Computed values

Calculations on FrTaB2O6 in Pmn21 with DFT (r2SCAN) yield a volume per atom of 15 A^3/atom.

With r²SCAN+U, we obtain for NiSb(PO4)2 in P21/m a principal component of the electric field gradient at the nickel site of -9.82 ×10²¹ V/m², a (V_xx − V_yy)/V_zz at the Ni site of 0.04, a magnitude of the Ni quadrupole coupling constant of 38.5 MHz, a maximum nickel nuclear quadrupole resonance (NQR) frequency of 19.2 MHz, a principal component of the electric field gradient at the antimony site of -4.67 ×10²¹ V/m² and a (V_xx − V_yy)/V_zz at the Sb site of 0.07.

With r²SCAN+rVV10, we obtain for La8Ir3PdTe4 in R-3m a La 5d contribution to N(E_F) in states per eV per La atom of 1.01, a La 4f contribution to N(E_F) in states per eV per La atom of 0.097, an Ir 5d contribution to N(E_F) in states per eV per Ir atom of 0.11, a Pd 4d contribution to N(E_F) in states per eV per Pd atom of 0.055, a Te 5s contribution to N(E_F) in states per eV per Te atom of 0.015 and a Te 5p contribution to N(E_F) in states per eV per Te atom of 0.23.

Calculations on a film of Sb3Mn on a-ZrO2 with DFT (r2SCAN) (remark: a learned potential made the glass; this method failed a lab check: effective work function on HfO₂) yield a Φ_m,eff of 4.447 eV.

Calculations on CsBeNpTe3 in P21/m with r²SCAN+rVV10 yield a largest sphere-integrated spin magnetisation of 3.82 μ_B.

Calculations on Nb2PdPt in Cmmm with DFT (r2SCAN) yield a D(E_F) with spin-orbit interaction of 0.68 per eV per atom.

Calculations on nepheline (KNa3Al4Si4O16) with r²SCAN shifted to the HSE06 gap yield a direct absorption onset at α = 1 μm⁻¹ of 7.61 eV, a calculated blueshift of the absorption onset from the bandgap of 1.15 eV, a direct absorption onset at α = 10 μm⁻¹ of 8.06 eV, an α_dir(589 nm) of 0.00 per μm and a maximum theoretical PV efficiency for a 0.5-micrometer-thick absorber (direct absorption only) of 0.0 %.

With DFT (r2SCAN), we obtain for the 121Sb Mössbauer spectrum of TiNi9Sb2 in P4/mmm a chemical isomer shift of antimony with respect to InSb of 3.11 mm/s, an antimony nuclear quadrupole coupling e²Qq of -1.11 mm/s, a principal component of the electric field gradient at the antimony site of 2.54 ×10²¹ V/m² and a (V_xx − V_yy)/V_zz at the Sb site of 0.00.